First-principles data

According to r2SCAN meta-GGA, CaNi$_3$As$_2$ [C2/m, no. 12] has an energy above hull of 41 meV/atom, a cohesive energy of 4.22 eV/atom, a states at Fermi level of 0.63 per eV per atom, an unenhanced Sommerfeld coefficient of 8.94 mJ/(mol K²) and a density of 6.58 g/cm³. At the r2SCAN meta-GGA level, YMg$_3$Ni$_7$Rh [R3m, no. 160] shows an energy above hull of 27 meV/atom, a cohesive energy of 4.21 eV/atom, a states at Fermi level of 0.88 per eV per atom, an unenhanced Sommerfeld coefficient of 25.0 mJ/(mol K²) and a density of 6.80 g/cm³. At the r2SCAN meta-GGA level, HfPtSi [P$\bar{6}$2m, no. 189] shows a lowest optical phonon at the zone centre (negative if imaginary) of 57.71 cm⁻¹, a mean linear thermal expansion coefficient at 300 K of 8.548 10⁻⁶/K, a mean Grüneisen parameter at 300 K of 2.187, a heat capacity at constant pressure at 300 K of 69.81 J/(mol K) and an entropy at 298.15 K of 99.84 J/(mol K). At the r2SCAN meta-GGA level, YScB4 [P6/mmm] shows an energy above hull of 14 meV/atom, a cohesive energy of 6.24 eV/atom, a states at Fermi level of 0.29 per eV per atom, an unenhanced Sommerfeld coefficient of 4.08 mJ/(mol K²) and a density of 4.43 g/cm³. According to r2SCAN meta-GGA, Zr$_2$Si [Pnma, no. 62] has an energy above hull of 122 meV/atom, a cohesive energy of 6.05 eV/atom, a states at Fermi level of 0.73 per eV per atom, an unenhanced Sommerfeld coefficient of 5.16 mJ/(mol K²) and a density of 5.87 g/cm³. Experimentally, Zr2Si (tetragonal, I4/mcm) has a density of 5.99 g/cm³ (theoretical density). At the r2SCAN+U level, NiScF$_5$ [C2/c, no. 15] shows an isochoric heat capacity (50 K) of 25.2 J/(mol K), an isochoric heat capacity (100 K) of 70.0 J/(mol K), an isochoric heat capacity (200 K) of 122.5 J/(mol K), an isochoric heat capacity (298 K) of 145.6 J/(mol K), an isochoric heat capacity (600 K) of 165.9 J/(mol K) and an isochoric heat capacity (1000 K) of 171.5 J/(mol K). According to r2SCAN meta-GGA, BaCa5Au6 [P2/m] has an energy above hull of 61 meV/atom, a cohesive energy of 3.53 eV/atom, a states at Fermi level of 0.62 per eV per atom, an unenhanced Sommerfeld coefficient of 17.5 mJ/(mol K²), a density of 8.47 g/cm³ and a formation energy with spin-orbit coupling of -0.783 eV/atom. At the r2SCAN+rVV10 level, non-crystalline In$_2$O$_3$-SnO$_2$ (molar ratio 78.6:21.4) (remark: a learned potential made the glass) shows a vibrational entropy at 300 K of 2.68 k_B per atom and a zero-point energy of 60.9 meV/atom. At the PBEsol+DMFT level, Fe3CuSi4 [R3] shows an electronic heat capacity coefficient γ of 34.984 mJ/(mol K²). According to r2SCAN meta-GGA, La$_8$RhGa$_2$ [C2/m, no. 12] has an energy above hull of 39 meV/atom, a cohesive energy of 4.28 eV/atom, a states at Fermi level of 0.85 per eV per atom, an unenhanced Sommerfeld coefficient of 22.0 mJ/(mol K²) and a density of 6.77 g/cm³. According to PBEsol+DMFT, Ba$_3$Nb$_2$SnO$_9$ [P$\bar{3}$m1, no. 164] (-1% biaxial strain in the (10-10) plane) has an electronic heat capacity coefficient γ of 22.70 mJ/(mol K²). At the r2SCAN meta-GGA level, Li$_2$WO$_3$(TeO$_3$) [P2$_1$/c, no. 14] shows an isochoric heat capacity (50 K) of 31 J/(mol K), an isochoric heat capacity (100 K) of 77 J/(mol K), an isochoric heat capacity (200 K) of 148 J/(mol K), an isochoric heat capacity (298 K) of 186 J/(mol K), an isochoric heat capacity (600 K) of 228 J/(mol K) and an isochoric heat capacity (1000 K) of 241 J/(mol K). At the r2SCAN+rVV10 level, K5Eu3Cl12 [P-62m] shows an energy above hull of 0.0 meV/atom, a cohesive energy of 3.92 eV/atom, a states at Fermi level of 0.72 per eV per atom, an unenhanced Sommerfeld coefficient of 33.8 mJ/(mol K²) and a density of 3.01 g/cm³. At the r2SCAN+rVV10 level, 1T-PdTe$_2$ shows an isochoric heat capacity (50 K) of 33.9 J/(mol K), an isochoric heat capacity (100 K) of 58.2 J/(mol K), an isochoric heat capacity (200 K) of 69.9 J/(mol K), an isochoric heat capacity (298 K) of 72.6 J/(mol K), an isochoric heat capacity (600 K) of 74.4 J/(mol K) and an isochoric heat capacity (1000 K) of 74.7 J/(mol K). As measured, it has a heat capacity of 76.74 J/(mol K) (300.74 K). According to r2SCAN+rVV10, Ba4InGa [P4/mmm] has an energy above hull of 45 meV/atom, a cohesive energy of 2.79 eV/atom, a states at Fermi level of 0.60 per eV per atom, an unenhanced Sommerfeld coefficient of 8.46 mJ/(mol K²) and a density of 4.52 g/cm³. At the r2SCAN meta-GGA level, TaVRh2 [P4/mmm] shows an energy above hull of 32 meV/atom, a cohesive energy of 6.37 eV/atom, a states at Fermi level of 0.67 per eV per atom, an unenhanced Sommerfeld coefficient of 6.36 mJ/(mol K²), a density of 12.34 g/cm³ and a formation energy with spin-orbit coupling of -0.496 eV/atom.